Calculated properties

Na2GeS3 (P21/c, no. 14) | DFT-r2SCAN | average volume per atom 23 Å^3/atom
Hf3VC4 (Pm-3m, no. 221) | DFT-HSE06 | average volume per atom 12 Å^3/atom
BeAg2TiSe4 (I-4, no. 82) | DFT-r2SCAN | average volume per atom 23 Å^3/atom
Ag2HfGeO5 (C2/m, no. 12) | DFT-r2SCAN | average volume per atom 14 Å^3/atom
Ba12CuAu5 (C2/m) | r²SCAN+rVV10 | average volume per atom 48 Å^3/atom
VCd3 (Pm-3m) | LAK | average volume per atom 22 Å^3/atom
elpasolite-type (NH4)2NaCrF6 | r²SCAN+U | average volume per atom 8 Å^3/atom
FeCo10Ni (Pmm2, no. 25), at 20 GPa | PET-OMat-S (machine-learned potential) | average volume per atom 10 Å^3/atom
Ti3AlN (Pm-3m) | DFT-r2SCAN | average volume per atom 14 Å^3/atom
Sc2Pd8Si (Immm, no. 71) | DFT-r2SCAN | average volume per atom 16 Å^3/atom
K4ZnSb2 (R-3m, no. 166) | DFT-r2SCAN | average volume per atom 43 Å^3/atom
TlCuCd2Sb2S6 (I-42m, no. 121) | DFT-r2SCAN | average volume per atom 25 Å^3/atom
CdSnMg2O4 (Pmm2) | DFT-r2SCAN | average volume per atom 17 Å^3/atom
Ti2CrRh (P4/mmm, no. 123), no spin | DFT-r2SCAN | average volume per atom 14 Å^3/atom
In3GaPAs3 (Cm), -1% biaxial strain in the (001) plane | SevenNet-0 (machine-learned potential) | average volume per atom 27 Å^3/atom
MgRuSb (P4/nmm, no. 129) | DFT-r2SCAN | average volume per atom 20 Å^3/atom
RbScTeSe (P1, no. 1) | DFT-PBEsol | average volume per atom 30 Å^3/atom
AlInGa2As4 (Pc, no. 7), 2 + 2 superlattice | CHGNet 0.3.0 (machine-learned potential) | average volume per atom 25 Å^3/atom
AlBN2 (Pmn21, no. 31), -1.5% biaxial strain in the (001) plane | PET-MAD-S 1.6+D3(BJ) (machine-learned potential) | average volume per atom 8 Å^3/atom
CuMo0.875W0.125O4 (P-1, no. 2), random solid solution | DFT-r2SCAN | average volume per atom 11 Å^3/atom
La2RuGe (Amm2) | DFT-HSE06 | average volume per atom 25 Å^3/atom
LuScS2Br2 (Pmm2) | r²SCAN+rVV10 | average volume per atom 26 Å^3/atom
La3LuS4F4 (Imm2, no. 44) | DFT-PBEsol | average volume per atom 18 Å^3/atom
Ge2F2IBr (Cc, no. 9) | rVV10 | average volume per atom 24 Å^3/atom